Formula  Space group  Case  Theory  Result
Sc₂Rh₄ZnAl  P4/mmm, tetragonal  -  r²SCAN  resistivity × MFP, worst axis 15.0 ×10⁻¹⁶ Ω m²
TiV2Ru  F-43m  at 3 GPa  PET-MAD-S 1.6 (machine-learned potential)  lowest optical-branch frequency at the BZ center (negative for an imaginary mode) 220.8 cm-1
Rh₂PtCu₃  Amm2, orthorhombic  +2.25% shear deformation between [100] and [010]  SOGGA11  DOS near E_F (about ±0.2 eV) 1.272 states/eV per atom; energy relative to the unstrained structure 2.001 meV atom⁻¹; τ 2.105 GPa
zinc orthosilicate phase III  -  Si 2p3/2 level  HSE06  core-level binding energy referenced to the VBM 98.40 eV
SrY₅Ag₆  Cmmm, orthorhombic  -  r²SCAN  imaginary part of the interband dielectric function at 3 eV 5.8; imaginary part of the interband dielectric function at 5 eV 5.1
C₁₆H₁₄Cl₂N₂  P1̄, triclinic  -  r²SCAN+rVV10  hole mass along an axis tilted 5° from [011̄] 4.5 m₀
Li7Si2  P-3m1  (10-11) surface  r²SCAN  electron work function 2.88 eV
Sc₂OS  P6₃/mmc, hexagonal  (101̄2) surface  r²SCAN+rVV10  electron work function 3.09 eV
K₂Cu₄Fe₂S₅  I4/mmm, tetragonal  -  PBEsol  bulk elastic modulus 61 GPa
Cu₂HgIn₂S₅  Cm, monoclinic  -  r²SCAN  DOS-weighted average phonon frequency ω_av 179 cm-1; Debye temperature θ_D from the average phonon frequency 343 K; widest phononic band gap 51 cm-1; vibrational zero-point energy 33.3 meV atom⁻¹; specific heat at constant volume at 298 K 0.321 J g⁻¹ K⁻¹
tetragonal Ta₅Ge₃(110)/rhombohedral MgPdF₆(011̄2) stack  -  -  r²SCAN+rVV10  shortest nearest-neighbour distance across the interface 1.94 angstrom; interfacial dipole -3.42 eV
Te₂Se  R3m, rhombohedral  hole carriers  HSE06 with spin–orbit coupling  (S²σ/τ)_max at T = 300 K 55 ×10¹⁰ W/(m K² s); (S²σ/τ)_max at T = 600 K 120 ×10¹⁰ W/(m K² s); (S²σ/τ)_max at T = 900 K 160 ×10¹⁰ W/(m K² s)
GaAl₃  C2/m, monoclinic  -  SCAN  calculated band gap E_g 0.00 eV
BaSr₂Al₂Sn₂  Immm, orthorhombic  -  r²SCAN  5p-projected electron count per Sn site in the occupied bands 3.7; normalized first moment of the occupied Sn 5p projected density of states about E_F -1.80 eV
Ti5Ta2Nb4  C2/m  -  r²SCAN  shortest Ta–Nb distance 2.76 angstrom; shortest Ti–Nb distance 2.79 angstrom; first-neighbor distance r(Ti–Ti) 2.84 angstrom
TlLuTe₂  R3̄m, rhombohedral  hole carriers  HSE06 with spin–orbit coupling  (S²σ/τ)_max at T = 300 K 1.7 ×10¹⁰ W/(m K² s); (S²σ/τ)_max at T = 600 K 4.8 ×10¹⁰ W/(m K² s); (S²σ/τ)_max at T = 900 K 8.6 ×10¹⁰ W/(m K² s)